With HSEsol, we obtain for Ba3Cr2O8 (space group R-3m) (remark: in its own antiferromagnetic order) a total spin moment of 0.00 μB/formula unit.

Calculations on CaSnAs2 (space group I4/mcm) with r²SCAN+rVV10 yield a magnetic moment of 0.00 μB per formula unit.

Calculations on AgCrHfSe4 (space group Imma) with r2SCAN yield a net moment per formula unit of 0.00 μB.

With r2SCAN, we obtain for Bi5O7(NO3) (space group P21/c) a total magnetic moment of 0.00 μB per formula unit.

Calculations on KYCu2O4 (space group Amm2) with PBEsol (remark: doubtful) yield a net moment of 0.28 μB/formula unit.

With r²SCAN+rVV10, we obtain for half-Heusler ScPdBi (space group F-43m) a total magnetic moment of 0.00 μB per formula unit.

Calculations on Co2Ni3Te (space group P63/m) with r2SCAN yield a total spin moment of 5.33 μB/formula unit.

Calculations on Ca3GaO (space group Pm-3m) with r2SCAN yield a total spin moment of 0.00 μB per formula unit.

With r2SCAN, we obtain for PbSn2O6 (space group Cm) a magnetic moment of 0.00 μB per formula unit.

With r2SCAN, we obtain for LaMgCo2 (space group Amm2) a magnetic moment of 0.00 μB/formula unit.

Calculations on NbO(AsO4) (space group Pna21) with r2SCAN yield a magnetic moment per formula unit of 0.00 μB.

With r2SCAN, we obtain for LiGaB2O5 (space group Ima2) a net moment of 0.00 μB/formula unit.

Calculations on YTcRu (space group Cmcm) with r2SCAN yield a total magnetic moment per formula unit of 0.00 μB.

Calculations on ThCr2Si2-type LaCo2P2 with PBE yield a total spin moment of 0.89 μB/formula unit.

Calculations on Rb4CuNiF8 (space group I4/mcm) with PBE+U (remark: another spin order may be lower) yield a total spin moment of 3.00 μB/formula unit.

With r²SCAN+rVV10, we obtain for Y7PtBr12 (space group R-3) a total spin moment per formula unit of 1.0 μB.

With r2SCAN, we obtain for SrZnAsH (space group P3m1) a magnetic moment of 0.00 μB per formula unit.

Calculations on HfO2 (space group P21212) with r2SCAN yield a net magnetic moment of 0.00 μB per formula unit.

Calculations on α-quartz GeO2 with r2SCAN yield a total moment μ_tot of 0.00 μB per formula unit.

With r2SCAN, we obtain for AuIn2GaO5 (space group R3m) a total magnetic moment of 0.00 μB/formula unit.

Calculations on TlTcH2Cl8 (space group C2/m) with r²SCAN+rVV10 yield a net magnetic moment per f.u. of 0.00 μB.

Calculations on corundum-type Ti2O3 (space group R-3c) with r²SCAN+U (remark: in its own antiferromagnetic order) yield a magnetic moment per formula unit of 0.00 μB.

With r2SCAN, we obtain for Tm3S2 (space group R-3m) (remark: 4f moments left out) a total spin moment of 0.79 μB per formula unit.

With r2SCAN, we obtain for RbLi2P (space group Pmmn) a net magnetic moment per f.u. of 0.00 μB.